Simulation summary

intermetallic Pd6InSn [No. 225] by GGA-PBEsol -> volume of the conventional unit cell 501.1 Å³, number of formula units Z 4, volume per atom 15.66 Å³